DFT results

## antifluorite Na2Se (space group Fm-3m, no. 225), sodium-site magnesium (Mg_{Na})
r²SCAN+rVV10 with HSE06 band edges results
(+1/0) defect level above the top of the valence band: 2.96 eV
(+1/0) defect level below the bottom of the conduction band: 0.09 eV

## Cu2ZnGeSe2S2 (space group Pmn2_1, no. 31), germanium vacancy (V_{Ge})
hybrid DFT (HSE06) results
(+2/+1) defect level above the top of the valence band: 0.24 eV
(+2/+1) defect level below the bottom of the conduction band: 1.22 eV
(+1/−1) defect level above the top of the valence band: 0.64 eV
(+1/−1) defect level below the bottom of the conduction band: 0.81 eV

## Dy2ZnS4 (space group Pnma, no. 62), native sulfur interstitial (S_{i})
r²SCAN with HSE06 band edges results
remark: further charges may be stable; 4f levels left out
(+4/+2) defect level above the top of the valence band: 0.20 eV
(+4/+2) defect level below the bottom of the conduction band: 3.12 eV
(+2/0) defect level above the top of the valence band: 0.43 eV
(+2/0) defect level below the bottom of the conduction band: 2.89 eV
(0/−2) defect level above the top of the valence band: 2.10 eV
(0/−2) defect level below the bottom of the conduction band: 1.22 eV

## Ba2NdSbO6 (space group R-3, no. 148), oxygen-site nitrogen (N_{O})
r²SCAN with HSE06 band edges results
remark: further charges may be stable; 4f levels left out
(0/−1) defect level above the top of the valence band: 2.32 eV
(0/−1) defect level below the bottom of the conduction band: 3.41 eV

## BaAgSb (space group P6_3/mmc, no. 194), antimony-site oxygen (O_{Sb})
r²SCAN+rVV10 with HSE06 band edges results
(0/−1) defect level above the top of the valence band: 0.01 eV
(0/−1) defect level below the bottom of the conduction band: 0.50 eV

## ZnBe2Se3 (space group Cc, no. 9), antisite zinc on the selenium sublattice (Zn_{Se}), position 4a, x/a = 0.1, y/b = 0.42, z/c = 0.37
r²SCAN with HSE06 band edges results
remark: further charges may be stable
(−1/−2) defect level above the top of the valence band: 3.40 eV
(−1/−2) defect level below the bottom of the conduction band: 0.14 eV

## BaMgO2 (space group Cmcm, no. 63), magnesium vacancy (V_{Mg})
r²SCAN with HSE06 band edges results
(+2/+1) defect level above the top of the valence band: 0.65 eV
(+2/+1) defect level below the bottom of the conduction band: 4.04 eV
(−1/−2) defect level above the top of the valence band: 1.58 eV
(−1/−2) defect level below the bottom of the conduction band: 3.10 eV

## La3YO6 (space group R-3), Y vacancy, site 3a at 0 0 0
r²SCAN with HSE06 band edges results
remark: further charges may be stable
(0/−3) defect level above the top of the valence band: 1.57 eV
(0/−3) defect level below the bottom of the conduction band: 3.82 eV